YAlSe3 (Pm) by r²SCAN+rVV10 -> shear modulus 12.5 GPa, Young's modulus 31.8 GPa, Poisson ratio 0.28, density 3.78 g/cm³, hydrostatic bulk modulus 21.9 GPa, universal anisotropy index 2.2
CuNa2F4 (P21/c, No. 14) by r²SCAN+U -> shear modulus 28 GPa, Young's modulus 71 GPa